Computed values

AlPdY₂ [Fm3̄m, no. 225] by r2SCAN meta-GGA → plasma frequency ω_p 4.84 eV, root-mean-square Fermi velocity 5.55 ×10⁵ m/s, ρλ 12.2 ×10⁻¹⁶ Ω m²